First-principles data

As3CsO12Zr2 [No. 167], at 300 K / DFT (r2SCAN) / lattice thermal conductivity including grain-boundary scattering (100 nm grains) 1.3 W/m-K / constant-volume volumetric heat capacity ρc_v 1.86 MJ/(m³ K)
In2IrNa2O6 [No. 12] / DFT (r2SCAN) / theoretical smallest direct band-gap energy E_g,dir 0.19 eV
CoNiSi4Th2 [No. 38] / DFT (r2SCAN) / bare plasma frequency ω_pl 3.29 eV / RMS Fermi velocity 4.85 ×10⁵ m/s / ρ_0 × λ 23.4 ×10⁻¹⁶ Ω m² / plasma frequency along the direction where it is lowest 3.00 eV / maximum plasma energy ħω_p 3.45 eV / ρ_0λ along the best axis 21.9 ×10⁻¹⁶ Ω m²
AlC2O6Tl [No. 148] / DFT (r2SCAN) / formation energy relative to the convex hull 0.0 meV atom⁻¹ / atomization energy per atom 5.65 eV atom⁻¹ / ρ_calc 4.81 g/cm³ / formation energy per atom including spin-orbit coupling -1.836 eV atom⁻¹